Simulation summary

Task: estimate the r²SCAN result for Bi4O7 in P-1.
Answer: formation energy -1.19 eV per atom

Q: What does r2SCAN+rVV10 give for a neutral vacant selenium site (Va_Se) in hexagonal In2TeSe in P-6m2, no. 187 (in the selenium-rich limit)?
A: The unrelaxed formation energy is 3.20 eV and the change of net moment is 0.0 μB.

Task: estimate the GGA-PBEsol result for trigonal ZnCoBa2O2Se2 in P3m1, no. 156 (at the lattice parameters of Sr2CoZnO2Se2).
Answer: density of states within about 0.2 eV of the Fermi level 0.279 states/eV per atom, spin polarisation near the Fermi level -71.01 % and largest spin moment on one atom 2.032 μB

Task: estimate the DFT-LDA result for BaLaRu2O6 in P4/mmm (remark: doubtful: it includes the strain energy of another functional's geometry).
Answer: formation energy -2.33 eV per atom

Q: What does r²SCAN give for tetragonal Sn3Y in I4/mmm, no. 139?
A: The states at Fermi level with spin-orbit coupling is 0.57 per eV per atom.

Q: What does SOGGA11 give for Sr2Ag2AsPO8 in Amm2?
A: The hole mass (harmonic mean over directions) is 1.903 m_e.

Task: estimate the r²SCAN result for AgZnIn2 in R-3m (+1.2% biaxial strain in the (0001) plane).
Answer: density of states within about 0.2 eV of the Fermi level 0.315 states/eV per atom, energy relative to the unstrained cell 1.345 meV/atom and mean in-plane stress, positive in tension 0.779 GPa

Task: estimate the r²SCAN result for tetragonal OsLi6N4 in P4_2/nmc, no. 137.
Answer: mean Bader charge (Li) 0.87 e, mean Bader charge (Os) 1.58 e and mean Bader charge (N) -1.69 e